1. Sc5AlSb2 (I4/mcm): DFT (r2SCAN) total DOS at the Fermi energy calculated with SOC 0.67 per eV per atom
2. monoclinic NbAg2Au8 (C2/m): DFT (r2SCAN) total DOS at the Fermi energy calculated with SOC 0.31 per eV per atom
3. MnSnSb (Fddd): DFT (r2SCAN) total DOS at the Fermi energy calculated with SOC 0.57 per eV per atom
4. Ca2Pt3AgZn4 (P-4m2): DFT (r2SCAN) total DOS at the Fermi energy calculated with SOC 0.34 per eV per atom
5. CoPd3Au (Cm): DFT (r2SCAN) total DOS at the Fermi energy calculated with SOC 0.59 per eV per atom
6. rhombohedral MgAu4Zn2Ga (R-3m): DFT (r2SCAN) total DOS at the Fermi energy calculated with SOC 0.24 per eV per atom
7. Ca4Au3Ge (I4/mmm): DFT (r2SCAN) total DOS at the Fermi energy calculated with SOC 0.44 per eV per atom
8. tetragonal Ti5Pd4Pt (P4/mmm): DFT (r2SCAN) total DOS at the Fermi energy calculated with SOC 0.76 per eV per atom
9. orthorhombic Ba8PtAu3 (C222): DFT (r2SCAN) total DOS at the Fermi energy calculated with SOC 0.73 per eV per atom
10. trigonal ordered Hf0.5Zr1.5BiSb (P3m1): r2SCAN+rVV10 total DOS at the Fermi energy calculated with SOC 0.35 per eV per atom
11. monoclinic ScMg2Au8 (C2/m): DFT (r2SCAN) total DOS at the Fermi energy calculated with SOC 0.29 per eV per atom
12. rhombohedral Na4Np3ZrS8 (R-3m): DFT (r2SCAN) total DOS at the Fermi energy calculated with SOC 0.17 per eV per atom
13. orthorhombic ordered In1.5Ga1.5Sn4 (Immm): DFT (r2SCAN) total DOS at the Fermi energy calculated with SOC 0.49 per eV per atom
14. Ta3Nb3Sb2 (Pmm2): DFT (r2SCAN) total DOS at the Fermi energy calculated with SOC 0.29 per eV per atom
15. Sc4Pd5Au (C2/m): DFT (r2SCAN) total DOS at the Fermi energy calculated with SOC 0.60 per eV per atom
16. SrAu4Ga4 (P42/nmc): DFT (r2SCAN) total DOS at the Fermi energy calculated with SOC 0.35 per eV per atom
17. tetragonal Sc12Mg3Hf (P4/mmm): DFT (r2SCAN) total DOS at the Fermi energy calculated with SOC 0.94 per eV per atom, cohesive energy with SOC 3.66 eV atom⁻¹
18. tetragonal Zr5TaZn4 (P4/mmm): DFT (r2SCAN) total DOS at the Fermi energy calculated with SOC 0.56 per eV per atom, cohesive energy with SOC 4.35 eV atom⁻¹
19. RhPd2Pt6 (C2/m): DFT (r2SCAN) total DOS at the Fermi energy calculated with SOC 1.15 per eV per atom
20. Heusler Pd2HfGa: DFT (r2SCAN) total DOS at the Fermi energy calculated with SOC 0.52 per eV per atom
21. Au2CuGa (P4/mmm): DFT (r2SCAN) total DOS at the Fermi energy calculated with SOC 0.27 per eV per atom
22. rhombohedral Sc2MgHfRh4 (R-3m): DFT (r2SCAN) total DOS at the Fermi energy calculated with SOC 0.23 per eV per atom, cohesive energy with SOC 5.58 eV atom⁻¹
23. tetragonal Y2MnPt9 (P4/mmm): DFT (r2SCAN) total DOS at the Fermi energy calculated with SOC 0.82 per eV per atom, cohesive energy with SOC 5.63 eV atom⁻¹
24. orthorhombic HoNiSn2 (Pnma): DFT (r2SCAN) total DOS at the Fermi energy calculated with SOC 0.32 per eV per atom